DFT results

crystal  symmetry  system  method  remark  conduction band minimum below the vacuum level [eV]
(10-1) AgSbSO<sub>2</sub>F<sub>6</sub> surface  P2<sub>1</sub>/c  terminated by 4 F over F, from the bulk band edges  r2SCAN  -  4.87
(010) AuAlTe<sub>2</sub> surface  Ibam  terminated by Te over AuAl, from the bulk band edges  r2SCAN+rVV10  -  4.03
(100) Si<sub>2</sub>GeSn surface  Ama2  slab thickness 8.0 Å, H-passivated  HSE06  -  3.32
CsBH<sub>4</sub> (cesium borohydride)  -  (001) slab, approximately 14 Å thick, indexed in the unit cell of the ordered structure  BLYP  -  0.44
(100) LaInF<sub>6</sub> surface  Fm-3m  terminated by F over LaInF<sub>4</sub>, from the bulk band edges  HSE06  -  3.19
Cs3NaTe4  Immm  (010) surface, 6.5 Å film  PBEsol  -  1.91
Sr<sub>2</sub>SnO<sub>4</sub> (strontium orthostannate)  P4<sub>2</sub>/ncm  (001) facet, terminated by 2 O over 2 Sr, from the bulk band edges  r2SCAN  -  0.98
(11-20) Bi<sub>2</sub>NiTiO<sub>6</sub> surface  R3  terminated by O over a half-occupied layer of O and O, from the bulk band edges  HSE06  -  2.91
Zr<sub>3</sub>Ti<sub>2</sub>S<sub>10</sub>  C2/m  two-dimensional (2D) nanosheet, 2L  rVV10  -  5.79
(001) MgSeO<sub>3</sub>·2H<sub>2</sub>O surface  P2<sub>1</sub>/c  terminated by O over OH, from the bulk band edges  HSE06  -  1.72
(221) CuBSeS surface  #9  CuS termination above CuB2SeS, from the bulk band edges  r2SCAN  -  3.49
V2O3  Iba2  (011) surface, ending in VO2 over V2O2, from the bulk band edges  r2SCAN+U  -  3.41
AgMg2GaSe4  I-42m  (001) surface, ending in half a plane of Mg over 2 Se, from the bulk band edges  HSE06  -  4.88
(01-12) Ag<sub>2</sub>PtF<sub>6</sub> surface  R-3  terminated by F over Ag, from the bulk band edges  HSE06  -  4.86
(121) SrAu<sub>2</sub>O<sub>4</sub> surface  I4<sub>1</sub>/a  terminated by a half-occupied layer of Au over O, from the bulk band edges  HSE06  -  3.59
(001) Cu<sub>2</sub>MgSiSe<sub>2</sub>S<sub>2</sub> surface  Fmm2  terminated by a half-occupied layer of Cu over 2 S, from the bulk band edges  HSE06  -  3.06
(01-11) CaCu<sub>2</sub>F<sub>9</sub> surface  P321  terminated by a half-occupied layer of F over F and 3 F, from the bulk band edges  r2SCAN  The work function lies outside the usual range, so it may be wrong; The electron affinity lies outside the usual range, so it may be wrong  9.06
(10-2) CuTe<sub>2</sub>I surface  P2<sub>1</sub>/c  terminated by CuI over Te, from the bulk band edges  HSE06  -  4.55
Gd2Ti2O7  Cmc21  (100) surface, ending in Gd2Ti2O7 over Gd2Ti2O7, from the bulk band edges  r2SCAN  -  2.20
(100) SrInN surface  P4/nmm  3.8 Å thick  r2SCAN+D3(BJ)-ATM  -  1.93
(010) C<sub>5</sub>H<sub>6</sub>O<sub>6</sub>U surface  P2<sub>1</sub>/c  terminated by H over H, H, HC (out of H<sub>3</sub>C), O, O (out of CO), a half-occupied layer of C, a half-occupied layer of C, a half-occupied layer of C, C (out of CO), 2 H (out of H<sub>3</sub>C), 2 O and O, from the bulk band edges  r2SCAN+rVV10  -  4.32
wadsleyite (Mg2SiO4)  Imma  (001) surface, ending in half a plane of Mg2O8 over Mg, from the bulk band edges  HSE06  -  1.35
BiPO4  Cmcm  (100) surface, 7.0 Å film  r2SCAN  -  1.92
Pb<sub>2</sub>(SO<sub>4</sub>)F<sub>2</sub> (lead fluoride sulfate)  C2/c  (31-1) facet, terminated by PbO<sub>3</sub>F over S, from the bulk band edges  r2SCAN  -  2.13